Calculated properties

Fe₄Sr₂GeP₃ (Amm2, no. 38); PBEsol+DMFT; electronic heat capacity coefficient γ 17.45 mJ/(mol K²)
RhMg₁₃ (C2/m, no. 12); r²SCAN; energy above hull 7 meV/atom; cohesive energy 2.09 eV/atom; states at Fermi level 0.30 per eV per atom; unenhanced Sommerfeld coefficient 9.9 mJ/(mol K²); density 2.35 g/cm³
K5O2Cl2 (C2/m); r²SCAN+rVV10; energy above hull 88 meV/atom; cohesive energy 3.04 eV/atom; states at Fermi level 0.27 per eV per atom; unenhanced Sommerfeld coefficient 5.76 mJ/(mol K²); density 2.09 g/cm³
rhombohedral GaLaO₃; r²SCAN; isochoric heat capacity (50 K) 17.5 J/(mol K); isochoric heat capacity (100 K) 45.5 J/(mol K); isochoric heat capacity (200 K) 83.0 J/(mol K); isochoric heat capacity (298 K) 100.5 J/(mol K); isochoric heat capacity (600 K) 117.5 J/(mol K); isochoric heat capacity (1000 K) 122.0 J/(mol K)
Al₄Co₅Ni (P4/mmm, no. 123), under an applied pressure of 5 GPa; PBEsol+DMFT; electronic heat capacity coefficient γ 45.27 mJ/(mol K²)
CaGeF (R3̄m, no. 166); r²SCAN; isochoric heat capacity (50 K) 15.0 J/(mol K); isochoric heat capacity (100 K) 40.8 J/(mol K); isochoric heat capacity (200 K) 62.7 J/(mol K); isochoric heat capacity (298 K) 69.0 J/(mol K); isochoric heat capacity (600 K) 73.2 J/(mol K); isochoric heat capacity (1000 K) 74.4 J/(mol K)
Ca6Al7O16 (I-43d); r²SCAN; specific heat at 300 K 0.772 J/(g K); electrons part of heat capacity 3 J/(mol K)
CdAg₃Na₂ (R3̄m, no. 166); r²SCAN; energy above hull 0.0 meV/atom; cohesive energy 2.08 eV/atom; states at Fermi level 0.27 per eV per atom; unenhanced Sommerfeld coefficient 3.72 mJ/(mol K²); density 6.21 g/cm³
ScSmGe (I4/mmm, no. 139); r²SCAN; energy above hull 0.0 meV/atom; states at Fermi level 0.51 per eV per atom; unenhanced Sommerfeld coefficient 3.60 mJ/(mol K²); density 6.15 g/cm³; net moment without 4f moments 0.97 μB per formula unit
SnSb₂Te₄ (R3̄m, no. 166); r²SCAN+rVV10; isochoric heat capacity (50 K) 109.2 J/(mol K); isochoric heat capacity (100 K) 152.6 J/(mol K); isochoric heat capacity (200 K) 168.7 J/(mol K); isochoric heat capacity (298 K) 172.2 J/(mol K); isochoric heat capacity (600 K) 173.6 J/(mol K); isochoric heat capacity (1000 K) 174.3 J/(mol K)
Ti₄CdCu₃O₁₂ (Im3̄, no. 204); r²SCAN; isochoric heat capacity (50 K) 54 J/(mol K); isochoric heat capacity (100 K) 152 J/(mol K); isochoric heat capacity (200 K) 308 J/(mol K); isochoric heat capacity (298 K) 388 J/(mol K); isochoric heat capacity (600 K) 466 J/(mol K); isochoric heat capacity (1000 K) 486 J/(mol K)
RhCuAl2 (Fm-3m); PBEsol+DMFT; electronic heat capacity coefficient γ 3.264 mJ/(mol K²)